formula	symmetry	theory	result
BaCuSn	C2/m	DFT-LDA	unit cell volume 329.4 Å³; number of atoms in the cell 12; volume per atom 27.45 Å³
zinc selenogallate	Ama2	PET-OMat-S (machine-learned potential)	unit cell volume (Z = 4) 705.9 Å³
Mo7Ir	I4/mmm	DFT (PBEsol)	unit cell volume 243.0 Å³; number of formula units Z 2
Rb3Cl2Br	P-6m2	PBE+D3(BJ)	unit cell volume 224.5 Å³; number of formula units Z 1; volume per atom 37.41 Å³